Simulation summary

We ran MS-PBEl on CaAu3Al2 (space group No. 191) and found that its unit cell volume is 116.2 Å³ and its number of atoms in the cell is 6.

When Hf5Mn4Ru (space group No. 123) is calculated with MACE-MPA-0 (machine-learned potential), the cell volume (10 atoms) is 161.7 Å³.

When AgCu2GaTe4 (space group No. 42) is calculated with GGA-PBEsol, the volume of the conventional unit cell (Z = 4) is 858.3 Å³.

We ran GGA-PBEsol on Ba6PtNi (space group P-31c) and found that its cell volume V is 724.2 Å³, its number of atoms in the cell is 16 and its volume per atom is 45.26 Å³.

When Zn3Sn2SiP6 (space group C2) is calculated with GGA-PBEsol, the cell volume (Z = 2) is 503.5 Å³.

We ran WC on O3-lithium cobalt oxide and found that its volume of the unit cell (hexagonal axes) is 96.67 Å³, its number of formula units Z is 3 and its volume per atom is 8.056 Å³.

We ran GGA-PBEsol on Ca2SbBr (space group No. 166) and found that its unit cell volume (hexagonal axes) is 369.3 Å³ and its number of formula units Z is 3.

We ran MS0 on YSc2InN4 (space group No. 99) and found that its unit cell volume is 101.4 Å³ and its number of atoms in the cell is 8.

When ZB indium arsenide is calculated with LAK, the unit cell volume is 240.8 Å³ and the number of atoms in the cell is 8.

When Ru4GeP (space group No. 99) is calculated with PET-OMat-S (machine-learned potential), the volume of the unit cell (Z = 1) is 85.80 Å³ and the volume per atom is 14.30 Å³.

We ran SCAN on MgNiP (space group No. 187) and found that its conventional cell volume (Z = 1) is 44.08 Å³ and its volume per atom is 14.69 Å³.

When TiPd5 (space group No. 216) is calculated with GGA-PBE, the unit cell volume is 387.4 Å³ and the number of formula units Z is 4.